First-principles data

r2SCAN meta-GGA gives ZnCu$_{3}$Cs$_{2}$F$_{12}$ (R$\bar{3}$m) a size of the Cu NMR quadrupolar coupling C$_{Q}$ of 49.8 MHz, a highest zero-field quadrupole resonance frequency of the Cu nuclei of 25.0 MHz, a principal component of the electric field gradient at the zinc site of 0.47 ×10²¹ V/m², a η$_{Q}$(Zn) of 0.46, a size of the Zn NMR quadrupolar coupling C$_{Q}$ of 1.39 MHz and a highest zero-field quadrupole resonance frequency of the Zn nuclei of 0.402 MHz.